Calculated properties

SevenNet-l3i5 (machine-learned potential) predicts that Zn4Se2STe (space group I-42m) has a cell volume of 385.1 Å³ and a number of formula units Z of 2.

r2SCAN+rVV10 gives calcium lanthanum platinum oxide (CaLa2PtO6) (space group P2_1/c) a unit cell volume of 273.0 Å³ and a number of atoms in the cell of 20.

r2SCAN+SOC predicts that cadmium germanide (CdGe2) (space group R-3m) has a volume of the unit cell (hexagonal axes, 9 atoms) of 202.0 Å³ and a volume per atom of 22.45 Å³.

r2SCAN predicts that BiScO3 (space group C2/c) has a unit cell volume of 550.8 Å³ and a number of atoms in the cell of 40.

r2SCAN predicts that Co28Al (space group I-43m) has a volume of the conventional unit cell of 633.9 Å³ and a number of atoms in the cell of 58.

PBEsol gives Sn3C2Ge (space group I-4m2) a volume of the unit cell of 234.6 Å³ and a number of atoms in the cell of 12.

PET-OMAD-S (machine-learned potential) gives YAl2N3 (space group Cmc21) a conventional cell volume of 296.6 Å³, a number of atoms in the cell of 24 and a volume per atom of 12.36 Å³.

PBEsol predicts that CuGaSSe (space group Cc) has a cell volume (16 atoms) of 317.2 Å³.

PET-OMAD-S (machine-learned potential) predicts that titanium tantalum silicide (TiTaSi2) (space group P-6m2) has a unit cell volume (4 atoms) of 60.47 Å³.

r2SCAN predicts that barium platinum carbide (BaPtC3) (space group P-3m1) has a unit cell volume (10 atoms) of 173.3 Å³.

r2SCAN predicts that indium tantalum nitride (InTa3N6) (space group C2/m) has a unit cell volume (Z = 16) of 2600 Å³.

HSE06 gives titanium tin oxide (TiSn2O4) (space group P4_2/mbc) a volume of the conventional unit cell of 431.2 Å³ and a number of formula units Z of 4.

SOGGA11 predicts that Zr4Te3Se (space group I4mm) (remark: doubtful: it relaxed to a cell whose proportions differ from the given one's by over 8%) has a cell volume of 370.8 Å³ and a number of formula units Z of 2.

PBEsol gives Cr5Fe intermetallic (space group Cmmm) a unit cell volume of 132.7 Å³, a number of formula units Z of 2 and a volume per atom of 11.06 Å³.

MACE-MPA-0+D3(BJ) (machine-learned potential) gives Cs2AgInCl6 double perovskite (space group Fm-3m) a volume of the unit cell of 1172 Å³ and a number of formula units Z of 4.

r2SCAN predicts that yttrium manganese silicide (YMnSi) (space group Pnma) has a unit cell volume (Z = 4) of 230.4 Å³ and a volume per atom of 19.20 Å³.